Computed values

## Mn₃Te₄ (C2/m, no. 12), double counting: fixed, bands: pbesol, kelvin: 600
PBEsol+DMFT at 600 K with a fixed double counting results
magnetic-ion contribution to the states at the poorer edge of the DMFT gap (0 if there is no gap or a wide band sets it): 0.00 %
DMFT average long-lived local moment per Mn atom: 3.89 μB

## BaV₃O₈ (P2₁/m, no. 11)
r2SCAN+DMFT at 600 K results
magnetic-ion contribution to the states at the poorer edge of the DMFT gap (0 if there is no gap or a wide band sets it): 48 %

## GaCr5Se8 (C2/m), double counting: fixed, bands: pbesol, kelvin: 600
PBEsol+DMFT at 600 K with a fixed double counting results
magnetic-ion contribution to the states at the poorer edge of the DMFT gap (0 if there is no gap or a wide band sets it): 32 %

## LiCa₆Ni₅N₆ (Pmmm, no. 47), double counting: fixed, bands: pbesol, kelvin: 600
PBEsol+DMFT at 600 K with a fixed double counting results
magnetic-ion contribution to the states at the poorer edge of the DMFT gap (0 if there is no gap or a wide band sets it): 0.00 %

## V₂Se (P4/nmm, no. 129)
PBEsol+DMFT at 600 K with a fixed double counting results
magnetic-ion contribution to the states at the poorer edge of the DMFT gap (0 if there is no gap or a wide band sets it): 0.00 %

## C14 TiZn2 (P63/mmc)
r2SCAN+DMFT at 600 K with a fixed double counting results
magnetic-ion contribution to the states at the poorer edge of the DMFT gap (0 if there is no gap or a wide band sets it): 0.00 %

## stannite copper cobalt germanium sulfide
PBEsol+DMFT at 600 K results
magnetic-ion contribution to the states at the poorer edge of the DMFT gap (0 if there is no gap or a wide band sets it): 24 %

## La₅RuTl₂ (Pbam, no. 55)
r2SCAN+DMFT at 600 K with a fixed double counting results
magnetic-ion contribution to the states at the poorer edge of the DMFT gap (0 if there is no gap or a wide band sets it): 0.00 %

## CoRu3 (P-3m1), double counting: fixed, bands: r2scan, kelvin: 600
r2SCAN+DMFT at 600 K with a fixed double counting results
magnetic-ion contribution to the states at the poorer edge of the DMFT gap (0 if there is no gap or a wide band sets it): 0.00 %

## BaPt2As2 (I4/mmm)
r2SCAN+DMFT at 600 K with a fixed double counting results
magnetic-ion contribution to the states at the poorer edge of the DMFT gap (0 if there is no gap or a wide band sets it): 0.00 %

## Co₅Cu₃Be₆ (P4/mmm, no. 123), double counting: fixed, bands: r2scan, kelvin: 600
r2SCAN+DMFT at 600 K with a fixed double counting results
magnetic-ion contribution to the states at the poorer edge of the DMFT gap (0 if there is no gap or a wide band sets it): 0.00 %

## Mn₇C₃ (Pnma, no. 62)
r2SCAN+DMFT at 600 K with a fixed double counting results
magnetic-ion contribution to the states at the poorer edge of the DMFT gap (0 if there is no gap or a wide band sets it): 0.00 %